- Ca$_{3}$PI$_{3}$ [I4$_{1}$32], T/K = 300: r²SCAN+rVV10 isotopically pure κ$_{ph}$ 1.4 W/m·K, volumetric heat capacity at constant volume 1.20 MJ/(m³ K), heat-capacity-weighted anharmonic phonon linewidth as a percentage of frequency 2.0, cubic anharmonicity of the forces at classical thermal amplitudes as a percentage of the harmonic term 21
- LaMn$_{3}$Ga$_{4}$O$_{12}$ [Im-3], T/K = 600: r²SCAN+U isotopically pure κ$_{ph}$ 5.2 W/m·K, κ$_{lat}$ (grain size 100 nm) 3.5 W/m·K, thermal diffusivity of the lattice 1.3 mm²/s, volumetric heat capacity at constant volume 3.76 MJ/(m³ K), heat-capacity-weighted anharmonic phonon linewidth as a percentage of frequency 4.0